formula; symmetry; case; method; remark; result; observed
Na5H4Cl; Immm; -; SOGGA; without LO-TO splitting; highest optical phonon frequency at Γ 826 cm⁻¹; -
Re2SeS3; Imm2; -; vdW-DF-cx; -; E_f -0.6 eV/atom; -
BaNiRu2O8; C2/m; -; r2SCAN meta-GGA; -; "Néel temperature T_N 172 K; mean-field ordering temperature 329 K; Weiss temperature -315 K; energy span of the magnon dispersion 154 meV; speed of the fastest magnons 11 km/s; lowest magnon velocity 4.3 km/s"; -
PtTe2; R-3m; -; r2SCAN+rVV10; -; "volumetric mass density 9.19 g/cc; energy relative to competing phases 26 meV atom⁻¹; cohesive energy of the solid 4.11 eV/atom; Fermi-level density of states 0.236 per eV per atom"; PtTe2 (CdI2 type, P-3m1): density = 9.8 g/cm³ (single crystal, slightly Pt-deficient, trace S, hydrostatic weighing)
TaB; Cmcm; -; r2SCAN meta-GGA; -; "λ 0.25; relative contribution of the three lowest phonon branches to λ 34 %; SC transition temperature (Tc) 0.00 K; T_c (anisotropic) 0.00 K; renormalized Sommerfeld coefficient γ_0(1 + λ_ep) 1.2 mJ/(K² mol of formula units); N(E_F) for both spins 0.20 per eV per atom"; superconducting temperature = 4 K
Ca5Sb3Br; P63/mcm; -; r2SCAN+rVV10; -; "zz component of the Sb electric-field-gradient tensor in its principal axis system -8.84 ×10²¹ V/m²; EFG asymmetry parameter η at the Sb site 0.07; magnitude of the Sb quadrupole coupling constant 116 MHz; maximum antimony nuclear quadrupole resonance (NQR) frequency 34.8 MHz; zz component of the Br electric-field-gradient tensor in its principal axis system 1.52 ×10²¹ V/m²; EFG asymmetry parameter η at the Br site 0.00"; -
In2SiS3; P-1; -; r2SCAN+rVV10; -; "layer thickness between outermost atomic planes 4.14 angstrom; interlayer distance in the bulk crystal 5.86 angstrom; shortest interlayer contact distance d_min 3.37 angstrom"; -
ScZr8Co9Ni3Sn9; P31m; double counting: fixed, bands: pbesol, kelvin: 600; PBEsol+DMFT at 600 K with a fixed double counting; -; magnetic-ion share of the DMFT DOS at the gap edge where that share is smaller (0 if gapless or if a wide band sets the gap) 0.00 %; -